PbMgSnS₃ (Imm2) / AM05 / formation energy -0.8 eV/atom
PbZn4Se5 (I-4m2) / PET-MAD-S 1.6 (machine-learned potential) / formation energy -0.7 eV/atom
Ra₂ScPuO₆ (Fm-3m) / r2SCAN+U / formation energy -3.4 eV/atom
HgScIO₆ (P-31c) / r2SCAN+rVV10 / formation energy -1.4 eV/atom
CdZnSSe (Pm) / r2SCAN meta-GGA / formation energy -0.8 eV/atom
beta-potassium hexafluoroaluminate (I4/m) / SCAN / formation energy -3.5 eV/atom [measured: K3AlF6 (I41/a): formation enthalpy = -3358.1 kJ/mol]
RbMnAtO₆ (P312) / r2SCAN meta-GGA / formation energy -1.1 eV/atom
Ca₂Al₃O₆F (P-1) / r2SCAN meta-GGA / formation energy -3.4 eV/atom
C₁₇H₁₂ClNO (P-1) / r2SCAN+rVV10 / formation energy -0.1 eV/atom
Y₂ZnGa₉ (P4/mmm) / r2SCAN meta-GGA / formation energy -0.3 eV/atom
PtCoNiCuRu₄ (I4mm) / SevenNet-l3i5 (machine-learned potential) / formation energy 0.2 eV/atom
NaSr5GeSe5 (P2) / r2SCAN meta-GGA / formation energy -2.0 eV/atom
Ba₂MgGa₃Al₄ (P-4m2) / r2SCAN meta-GGA / formation energy -0.4 eV/atom
CuPt-ordered GaAlAs₂ / r2SCAN meta-GGA / formation energy -0.5 eV/atom
AgAu₄Ge (Amm2) / r2SCAN meta-GGA / formation energy 0.1 eV/atom
SnMo₂S₅Se (Cm) / DFT-LDA (remark: doubtful: it includes the strain energy of another functional's geometry) / formation energy -0.7 eV/atom